Computed values

compound	space group	method	result
ZrMnRa2O6	Fm-3m	r2SCAN+U	E_hull 81 meV/atom; crystal density 8.39 g cm⁻³; formation energy E_f calculated with spin–orbit coupling (SOC) -2.966 eV/atom
C7H14ClNO2	P21/m	r2SCAN+rVV10	E_hull 93 meV/atom; cohesive energy per atom 4.35 eV/atom; crystal density 1.45 g cm⁻³
LiSr2C3H	P4/mbm	r2SCAN meta-GGA	E_hull 0.0 meV/atom; cohesive energy per atom 4.65 eV/atom; crystal density 3.56 g cm⁻³
Cs4Ca3Cl10	I4/mmm	r2SCAN+rVV10	E_hull 1 meV/atom; cohesive energy per atom 3.99 eV/atom; crystal density 3.03 g cm⁻³